C₁₃H₁₆BF₂NO₃ [P1, #1] by r2SCAN+rVV10 shifted to the HSE06 gap -> photon energy at which the direct absorption coefficient reaches 1 μm⁻¹ 3.18 eV, calculated excess of the optical onset over the energy gap 0.00 eV, photon energy at which the direct absorption coefficient reaches 10 μm⁻¹ 3.38 eV, α_direct at λ = 589 nm 0.00 per μm, ideal solar cell efficiency for a 0.5 μm thick absorber with direct absorption only 2.9 %
LaAlMoO₆ [P312, #149] by r2SCAN shifted to the HSE06 gap -> photon energy at which the direct absorption coefficient reaches 1 μm⁻¹ 4.06 eV, calculated excess of the optical onset over the energy gap 0.40 eV, photon energy at which the direct absorption coefficient reaches 10 μm⁻¹ 4.27 eV, α_direct at λ = 589 nm 0.00 per μm, ideal solar cell efficiency for a 0.5 μm thick absorber with direct absorption only 0.0 %
GaTeCl [Pnnm, #58] by r2SCAN+rVV10 shifted to the HSE06 gap -> photon energy at which the direct absorption coefficient reaches 1 μm⁻¹ 3.18 eV, calculated excess of the optical onset over the energy gap 0.15 eV, photon energy at which the direct absorption coefficient reaches 10 μm⁻¹ 3.59 eV, α_direct at λ = 589 nm 0.00 per μm, ideal solar cell efficiency for a 0.5 μm thick absorber with direct absorption only 2.8 %
PbPd(BO3)2 [R-3] by r2SCAN shifted to the HSE06 gap -> photon energy at which the direct absorption coefficient reaches 1 μm⁻¹ 2.78 eV, calculated excess of the optical onset over the energy gap 0.09 eV, photon energy at which the direct absorption coefficient reaches 10 μm⁻¹ 2.87 eV, α_direct at λ = 589 nm 0.00 per μm, ideal solar cell efficiency for a 0.5 μm thick absorber with direct absorption only 7.1 %